{"compound": "vanadium manganese cobalt arsenide VMn2Co3As3", "space_group": "Pmmn", "method": "DFT (r2SCAN)", "formation energy [eV per atom]": -0.33}
{"compound": "intermetallic Ru3Cu", "space_group": "P-6m2", "method": "DFT (r2SCAN)", "lowest optical phonon at the zone centre (negative if imaginary) [cm⁻¹]": 100.9, "resistivity from phonons at 300 K (in the basal plane) [μΩ cm]": 9.069, "resistivity from phonons at 300 K (along c) [μΩ cm]": 14.29, "electron-phonon coupling constant λ": 0.390, "electrons' mean free path at 300 K [nm]": 7.045}